crystal & symmetry & functional & absorption cross section per unit volume of a small sphere in water from 400 to 700 nm [μm²/μm³] & absorption cross section per unit volume of a small sphere in water from 700 to 1350 nm [μm²/μm³] \\
\hline
HoFe4Al8 & I4/mmm & r²SCAN & 15 & 5.6 \\
La2Cu4AuSi3 & P-4m2 & r²SCAN & 18 & 5.9 \\
Sc2MgCBi & P4/mmm & r²SCAN & 11 & 6.4 \\
VFeCo$_{2}$ & #123 & r²SCAN & 8.5 & 2.7 \\
Ca2Pd15Ag2 & R-3m & r²SCAN & 20 & 4.4 \\
TiNi$_{2}$Ga$_{5}$ & #139 & r²SCAN & 11 & 3.7 \\
ZrCuAgIn & #216 & r²SCAN & 14 & 6.7 \\
LiCrAsO & #51 & r²SCAN & 8.6 & 4.6 \\